MoI6 (R-3), at 8 GPa | r²SCAN+rVV10 | lowest optical phonon at the zone centre (negative if imaginary): 62.14 cm⁻¹
Ti3Co4Cu (R-3m) | DFT-r2SCAN | largest atomic moment: 1.19 μB | magnetisation: 0.00 T | size of the spin polarisation at Fermi level: 0.00 % | lead of parallel spins over the best other order: -27 meV per magnetic atom
wurtzite InAs (P63mc), +2% uniaxial strain along [11-20] | DFT-PBEsol | lowest optical phonon at the zone centre (negative if imaginary): 38.41 cm⁻¹
La2Ni2In (Pbam), (110) surface, ending in In over Ni | DFT-r2SCAN | work function: 3.3 eV